Calculated properties

ScWN3 (space group R3c) / DFT-r2SCAN / average Bader volume of Sc: 8.9 Å^3 / average Bader volume of W: 10.0 Å^3 / average Bader volume of N: 13.0 Å^3
Fr2LiTlF6 (space group Fm-3m) / DFT-r2SCAN / formation energy relative to the convex hull: 22 meV per atom / density: 7.24 g/cc / ΔE_f with SOC: -2.611 eV per atom
Lu2Pt2In (space group P4/mbm), on the lattice of Y2Pt2In / r²SCAN+SOC (remark: doubtful) / average DOS within approximately ±0.2 eV of the Fermi level: 0.509 states/eV per atom
Cu2MoTe4 (space group I-42m) / r²SCAN + SOC (remark: The undoped crystal's own electrons and holes change the coefficient by 10 μV/K or more up to 10¹⁹ per cm³ at 600 K and up to 10²⁰ at 900 K, and the second set's often at heavier doping and lower temperature too. Those values hang on the gap, and on giving electrons and holes the same relaxation time. r2SCAN usually makes a gap too narrow. HSE06 gives these bands a gap of 0.71 eV) / σ_aa/τ at zero doping and T = 300 K: 0.00083 ×10¹⁸ per Ω m s / σ_aa/τ at zero doping and T = 600 K: 0.17 ×10¹⁸ per Ω m s / σ_aa/τ at zero doping and T = 900 K: 1.2 ×10¹⁸ per Ω m s / σ_cc/τ at zero doping and T = 300 K: 0.00046 ×10¹⁸ per Ω m s / σ_cc/τ at zero doping and T = 600 K: 0.060 ×10¹⁸ per Ω m s / σ_cc/τ at zero doping and T = 900 K: 0.42 ×10¹⁸ per Ω m s